Simulation summary

DFT-r2SCAN run on BaSrIn [I4mm] finished: nearest neighbours (Sr–In) = 3.47 Å, nearest neighbours (Ba–In) = 3.67 Å
r2SCAN+U run on Sr4Fe3IrO12 [P4/m] finished: electron mass (in the ab plane) = 2.1 m_e, electron mass (along c) = 0.43 m_e
r2SCAN with HSE06's shift run on glassy Sn–Ge–Si–Te (14 at.% Sn, 23 at.% Ge, 6 at.% Si and 57 at.% Te) (remark: a learned potential made the glass) finished: refractive index at 1550 nm = 4.490
r2SCAN+rVV10 run on Rb2PrPmSe4 [P2/m] (remark: 4f levels left out) finished: energy above hull = 1 meV/atom, density = 4.97 g/cm³
DFT-r2SCAN run on Co2P/4H-SiC(0001) finished: interface energy = 1.28 J/m²
DFT-r2SCAN run on Ca9In3O2 [P-3m1] finished: theoretical band gap = 0.00 eV
DFT-r2SCAN run on VPd8Al2 [C2/m] finished: states at the Fermi level = 0.44 per eV per atom
DFT-HSE06 run on Sr6Al7O16 [I-43d] finished: theoretical band gap = 0.00 eV
rVV10 run on C28H24N2O4Te4 [P-1] finished: energy of formation = -0.11 eV/atom
SevenNet-l3i5 (machine-learned potential) run on HfTiTe3 [P2_1/m] finished: energy of formation = -0.78 eV/atom
DFT-HSE06 run on TeSeO4 [Cc] finished: electronic permittivity = 4.11, refractive index = 2.03, birefringence = 0.400, reflectance below the gap = 0.115, electronic polarisability = 11.5 Å³ per formula unit
r2SCAN+rVV10 run on CeMgSbN [P4/nmm] finished: bulk modulus = 66 GPa